We ran hybrid DFT (HSE06) on La2GeSe (C2/c, #15) and found that its calculated E_gap is 0.00 eV.
We ran PBEsol+DMFT at 600 K with a fixed double counting on Co2FeSe3 (R-3c) (double counting: fixed, kelvin: 600) and found that its percentage of magnetic-ion-derived states at the poorer edge of the DMFT gap Eg, reported as 0 if Eg is zero or set by a wide band is 0.00 %.
We ran r2SCANh on AgCuInGaTe4 (I-4) and found that its calculated E_gap is 1.11 eV.
We ran r2SCAN+rVV10 on SrCa5Se6 (C2/m, #12) and found that its average second-order on-site IFC of Sr atoms is 96 N/m, its average second-order on-site IFC of Ca atoms is 77 N/m and its average second-order on-site IFC of Se atoms is 85 N/m.